Simulation summary

Compound & Space group & Functional & Calculated direct band gap [eV] \\
\hline
La$_3$Ge$_2$S$_8$Cl & C2/c & r²SCAN & 2.58 \\